* tetragonal Sc₂Co₅NiB₂ (space group No. 127): r²SCAN net magnetic moment μ 0.29 μB per atom
* Pb2CoPaS5 (space group Cmc21): r²SCAN net magnetic moment μ 0.00 μB per atom
* orthorhombic LiSr₄AgAs₂Se₂ (space group No. 59): HSE net magnetic moment μ 0.00 μB per atom
* monoclinic Mo₆MnFeAl₄C₄ (space group No. 8), under uniaxial strain of +0.8% in the [010] direction: r²SCAN net magnetic moment μ 0.18 μB per atom
* orthorhombic Cu₄Ge₃O₈(AsO₄) (space group No. 25): r²SCAN net magnetic moment μ 0.00 μB per atom
* monoclinic Pu₂HCl₃ (space group No. 12): r²SCAN+U net magnetic moment μ 0.00 μB per atom
* O3-NaVS₂: r²SCAN net magnetic moment μ 0.50 μB per atom
* YCo3O6 (space group Pnma): r²SCAN net magnetic moment μ 0.00 μB per atom